Calculated properties

1. rhombohedral CoCr(BO₃)₂ in R-3: r²SCAN+U formation energy relative to the convex hull 30 meV/atom, mass per unit volume 4.57 g/cc
2. Na6VF12 in P-1: r²SCAN formation energy relative to the convex hull 56 meV/atom, cohesive energy 3.92 eV atom⁻¹, mass per unit volume 2.72 g/cc
3. C4H4N2 in P21/c: r²SCAN+rVV10 formation energy relative to the convex hull 266 meV/atom, cohesive energy 4.91 eV atom⁻¹, mass per unit volume 1.40 g/cc
4. Li2Mg(SeO3)2 in P-3: r²SCAN+rVV10 formation energy relative to the convex hull 30 meV/atom, cohesive energy 4.25 eV atom⁻¹, mass per unit volume 3.49 g/cc